Within r²SCAN with HSE06 band edges, a substitutional Mo impurity at the vanadium site (Mo(V)) in α-Mg2V2O7 (on the 4e position, fractional coordinates 0.36, 0.74, 0.03) (remark: further charges may be stable) is found to have a unpaired electrons (charge +1) of 0.00 and a unpaired electrons (charge 0) of 1.

Within HSE03, the (100) surface plane of Pd4Au5 [I4/mmm] (12.8 Å thick film) (remark: doubtful: it includes the strain energy of another functional's geometry) is found to have a surface energy of 1.38 J/m2.

A substitutional Al impurity at the Be site (Al(Be)) in ZnBeGe2N4 [I-4] was studied in DFT-HSE06, where its transition level above valence band (+1/0) equals 3.79 eV and its transition level below conduction band (+1/0) equals 0.04 eV.

Within DFT-r2SCAN, the (100) surface of ZrIrSi [Pnma] (ending in Zr over Ir) is found to have an outer atoms move out from slab middle (Zr) of -0.22 Å.

A neutral Cu vacancy defect (Vac(Cu)) in Pt2CuIn [P4/mmm] was studied in DFT-r2SCAN, where its change of the net moment by a vacancy equals 0.00 μB.

Within r²SCAN+D3(BJ), BaSr2V3O9 [P-3m1] (remark: doubtful: the cells may be in different spin or electronic states, so their differences needn't come from the stated change) is found to have a density of states within about 0.4 eV of the Fermi level of 0.359 states/eV per atom.

Holes in Ag3Rh(PO4)2 [C2/m] was studied in r²SCAN + SOC, where its Seebeck coefficient at 600 K (doping 1e+18 per cm³) equals 755 μV/K, its Seebeck coefficient at 600 K (doping 1e+19 per cm³) equals 557 μV/K, its Seebeck coefficient at 600 K (doping 1e+20 per cm³) equals 360 μV/K and its Seebeck coefficient at 600 K (doping 1e+21 per cm³) equals 173 μV/K.

Mg2ScPd [F-43m] was studied in MACE-MPA-0 (machine-learned potential), where its lowest optical phonon at the zone centre (negative if imaginary) equals 78.78 cm⁻¹.

Na2Ca3Al2F14 [I213] was studied in DFT-r2SCAN, where its vibrational free energy (50 K) equals 55 meV/atom, its vibrational free energy (100 K) equals 54 meV/atom, its vibrational free energy (200 K) equals 43 meV/atom, its vibrational free energy (298 K) equals 24 meV/atom, its vibrational free energy (600 K) equals -73 meV/atom and its vibrational free energy (1000 K) equals -257 meV/atom.

Within DFT (LDA), a substitutional N impurity at the C site (N(C)) (next to 4 Si) in ordered Ge0.5SiSn0.5C [Pmm2] (substituted fraction x = 1/8) is found to have a density of states within about 0.4 eV of the Fermi level of 0.195 states/eV per atom.

Within DFT-r2SCAN, CaRh3P2 [C2/m] is found to have a mean interband ε2 from 800 to 2500 nm of 33.

Fe2Co3Ga [Cmmm] was studied in PET-OMat-S (machine-learned potential), where its volume equals 11.7 Å³/atom.